Formula & Symmetry & Case & Method & Remark & Result \\
\hline
BiSb3Se6 & P21/m, #11 & tellurium substitutional on antimony, site 2e at 0.35 0.25 0.93 & HSE06 hybrid DFT & - & (+1/-1) level relative to the valence band maximum 0.55 eV; (+1/-1) level's depth below the conduction band minimum 0.28 eV \\
Al(111) contact to monolayer α-In2Se3 (tetrahedral In down) & - & - & r2SCAN+rVV10 with HSE06 band edges & this method failed a lab check: a barrier's change between two contacts, against spectra & electron injection barrier 0.211 eV; hole injection barrier 1.33 eV \\